Calculated properties

With PBEsol, we obtain for InAl2P2Bi [Cm, no. 8] a lowest ω_opt(Γ) (< 0 if imaginary) of 49.43 1/cm, an average linear thermal expansion coefficient at 300 K of 3.440 ×10⁻⁶ K⁻¹, a Grüneisen parameter at 300 K of 0.448, an isobaric heat capacity at 300 K of 133.56 J/(mol K) and an entropy at 298.15 K of 187.92 J/(mol K). With PET-OMAD-S (machine-learned potential), we obtain for Cu2CdGeTe4 [I-42m] a lowest ω_opt(Γ) (< 0 if imaginary) of 41.86 1/cm, an average linear thermal expansion coefficient at 300 K of 8.111 ×10⁻⁶ K⁻¹, a Grüneisen parameter at 300 K of 0.869, an isobaric heat capacity at 300 K of 193.92 J/(mol K) and an entropy at 298.15 K of 343.28 J/(mol K).